r2SCAN run on DyAuGe (P63mc) (remark: 4f levels left out) finished: E_above_hull = 0.0 meV atom⁻¹, density of states at the Fermi energy = 0.12 per eV per atom, unrenormalised electronic heat capacity coefficient = 0.81 mJ/(mol K²), mass per unit volume = 11.55 g/cm^3, formation energy per atom including spin-orbit coupling = -0.929 eV atom⁻¹
r2SCAN run on LaTaN2 (No. 62) finished: E_above_hull = 54 meV atom⁻¹, crystal binding energy relative to isolated atoms = 6.83 eV atom⁻¹, density of states at the Fermi energy = 0.28 per eV per atom, unrenormalised electronic heat capacity coefficient = 2.64 mJ/(mol K²), mass per unit volume = 10.32 g/cm^3, formation energy per atom including spin-orbit coupling = -1.458 eV atom⁻¹